Simulation summary

FeNi$_{4}$Rh$_{4}$ (I4/mmm) by r2SCAN => imaginary dielectric function ε$_{2}$ (interband only) at 3 eV 17, imaginary dielectric function ε$_{2}$ (interband only) at 5 eV 5.7
Ba2SrMoO6 (C2/m), holes by r²SCAN with spin–orbit coupling => peak thermoelectric power factor per relaxation time at 300 K 13 ×10¹⁰ W/(m K² s), peak thermoelectric power factor per relaxation time at 600 K 20 ×10¹⁰ W/(m K² s), peak thermoelectric power factor per relaxation time at 900 K 25 ×10¹⁰ W/(m K² s)
Bi$_{3}$O$_{5}$ (P$\bar{1}$) by r2SCAN => n-type DOS effective mass 3.4 m₀, N$_{C}$ (300 K) 1.6e+20 cm⁻³, splitting between the lowest and second-lowest conduction bands 0.50 eV, hole mass 2.4 m₀, hole density-of-states effective mass 3.9 m₀, effective valence band density of states (300 K) 1.9e+20 cm⁻³
LaAuAl3 (I4mm) by r2SCAN => electronic density of states N(E$_{F}$) with SO coupling 0.24 per eV per atom
Hf$_{2}$Co$_{5}$AlB$_{2}$ (P4/mbm) by r2SCAN => absolute value of the nuclear quadrupole coupling constant of aluminum 3.17 MHz, highest pure quadrupole resonance frequency of aluminum 0.950 MHz, main component V$_{zz}$ of the EFG tensor at B -0.22 ×10²¹ V/m², quadrupole asymmetry parameter for boron 0.55, absolute value of the nuclear quadrupole coupling constant of boron 0.219 MHz, highest pure quadrupole resonance frequency of boron 0.115 MHz
LaUS3 (Pnma) by r2SCAN => d$_{NN}$(U–S) 2.82 Å, d$_{NN}$(La–S) 2.88 Å
NiCu (Pmma) by r2SCAN => volume per atom 11 Å^3/atom
NO$_{2}$ (Im$\bar{3}$), at 2 GPa by HSE06+BSE => binding energy E$_{b}$ of the lowest-energy direct exciton 3.521 eV, lowest optically allowed excitonic transition energy 3.325 eV
crystalline AlTa on amorphous HfO2 with 7 O/nm² between them by r2SCAN (remark: a learned potential made the glass; this method failed its lab check) => eWF 3.763 eV
SrYAgBr$_{6}$ (P$\bar{3}$1c) by r²SCAN+rVV10 => mean net atomic charge of Ag from Bader analysis 0.54 e, mean net atomic charge of Sr from Bader analysis 1.61 e, mean net atomic charge of Y from Bader analysis 2.11 e, mean net atomic charge of Br from Bader analysis -0.71 e
CaPtAuAl$_{5}$ (Imm2) by r2SCAN (remark: metallic, and in good metals electrons carry most of the heat) => bulk modulus divided by modulus of rigidity 1.83, speed of sound (longitudinal) 5.10 km/s, transverse sound velocity 2.87 km/s, mean acoustic wave velocity 3.19 km/s, Debye temperature 359 K, minimal lattice thermal conductivity (k$_{min}$) 0.86 W/mK
kawazulite (Bi$_{2}$Te$_{2}$Se), -3% uniaxial strain along [1-100] by PBE0 => calculated minimum direct energy gap 1.256 eV; vs measured: Bi2Te2Se (R-3m): band gap = 0.3 eV (n-type)
Na$_{2}$Zn$_{2}$GeSn (P$\bar{6}$m2) by PBEsol => wavenumber of the lowest-lying optical phonon at the Brillouin zone centre (negative if imaginary) -47.61 cm-1
NaRuO$_{3}$ (P$\bar{3}$1c) by r2SCAN => area-weighted mean surface energy from the Wulff construction 0.56 J m-2, percentage area of the main crystallographic form in the equilibrium habit 49 %, flatness of the Wulff construction 2.29, elongation of the equilibrium crystal shape 1, equilibrium crystal shape (ECS) sphericity Ψ 0.82, ΔE$_{f}$ (5 nm particle) -1.340 eV atom⁻¹
K2MgSiTe4 (I-42m, tetragonal) by r²SCAN+rVV10 => calculated E$_{g}$ 1.6 eV
CaScSi$_{2}$ (Amm2) by r2SCAN (remark: metallic, and in good metals electrons carry most of the heat) => bulk modulus divided by modulus of rigidity 1.39, speed of sound (longitudinal) 7.20 km/s, transverse sound velocity 4.36 km/s, mean acoustic wave velocity 4.82 km/s, Debye temperature 523 K, minimal lattice thermal conductivity (k$_{min}$) 1.2 W/mK
Sr$_{2}$NiCu$_{3}$Ge$_{4}$ (P$\bar{4}$m2) by r2SCAN => wavelength of the dip in reflectivity 450 nm, reflectivity at the bottom of the spectral dip 35 %
SrPtRuO$_{6}$ (P312), at 300 K by r2SCAN => cubic-to-harmonic force ratio in percent at classical thermal displacements 16, four-phonon share of heat-carrying phonon scattering in per cent 6, wave-like tunneling share of κ$_{L}$ in percent 4
TbPtP (F$\bar{4}$3m) by BEEF-vdW => electronic density of states near the Fermi level (within about 0.2 eV) 1.558 states/eV per atom, average Fermi velocity 0.404 10⁵ m/s, degree of spin polarisation around E$_{F}$ -95.60 %, C11 121.9 GPa, C12 79.74 GPa, C44 -11.15 GPa
RhSnTe (P2$_{1}$/c) by r²SCAN with spin–orbit coupling (remark: The undoped crystal's own electrons and holes change the coefficient by 10 μV/K or more up to 10¹⁸ per cm³ at 300 K, up to 10¹⁹ at 600 K and up to 10²⁰ at 900 K, and the second set's often at heavier doping and lower temperature too. Those values hang on the gap, and on giving electrons and holes the same relaxation time. r2SCAN usually makes a gap too narrow. HSE06 gives these bands a gap of 0.49 eV) => smallest principal value of intrinsic σ/τ at 300 K 0.013 ×10¹⁸ per Ω m s, smallest principal value of intrinsic σ/τ at 600 K 0.50 ×10¹⁸ per Ω m s, smallest principal value of intrinsic σ/τ at 900 K 2.5 ×10¹⁸ per Ω m s
Mo4S5Se2Te (Pm), sheet, 1 layer by PET-MAD-S 1.6+D3(BJ) (machine-learned potential) => cleavage energy 0.4 J m-2
PbSc2O4 (Pnma), (001) surface by r2SCAN => surface energy γ 0.7 J m-2
AlPOTeSe$_{2}$ (P1) by MACE-MPA-0 (machine-learned potential) => v$_{t}$ (polycrystal) 1.943 km/s, Debye temperature from elastic constants 214.1 K
Ca$_{2}$Sc$_{2}$N$_{3}$ (R$\bar{3}$m), spin-orbit: if heavy by r2SCAN => r2SCAN resistivity of a square wire of width 8 nm at 300 K, including any spin-orbit correction 27.6 μΩ-cm
Ag$_{2}$FeSnS$_{4}$ (Fmm2) by TM (remark: doubtful: it includes the strain energy of another functional's geometry) => ΔH$_{f}$ -0.2 eV atom⁻¹; vs measured: Ag2FeSnS4 (phase not stated): formation enthalpy = -0.42776 eV/atom (298 K, EMF)
BeGa$_{2}$O$_{4}$ (Pnma) by HSE06 => calculated E$_{g}$ 5.4 eV
MgHgSn2P4 (I-4) by r²SCAN+rVV10 => rigidity modulus 30 GPa, Young's modulus of elasticity 79 GPa
Tl$_{3}$AcPu$_{2}$Se$_{6}$ (C2/m) by r²SCAN+rVV10 => energy above hull (E$_{hull}$) 15 meV per atom, E$_{coh}$ 4.35 eV atom⁻¹, mass density 8.00 g/cm^3, ΔE$_{f}$ with SOC -1.418 eV atom⁻¹
LiScPdGe (F$\bar{4}$3m) by HLE16 (remark: doubtful) => mean high-frequency relative permittivity 25.20, directionally averaged long-wavelength refractive index 5.020
Zr2In9 (P-3m1) by r2SCAN => Drude plasma frequency 4.33 eV, root mean square (RMS) electron velocity on the Fermi surface 5.80 ×10⁵ m/s, interconnect figure of merit ρλ 17.5 ×10⁻¹⁶ Ω m², minimum plasma frequency 4.32 eV, maximum plasma frequency 4.35 eV, product of resistivity and electron mean free path along the most favourable axis 16.8 ×10⁻¹⁶ Ω m²
U(PO$_{4}$)(OH) (Cmce) by HSE06 => calculated direct band gap 3.26 eV
Ca$_{5}$Sn$_{2}$As$_{6}$ (Pbam), point defect C$_{\mathrm{As}}$, site 4g at 0.13 0.8 0 by r²SCAN+rVV10 with HSE06 band edges => (0/-) charge transition level above the VBM 0.01 eV, (0/-) charge transition level below the CBM 0.79 eV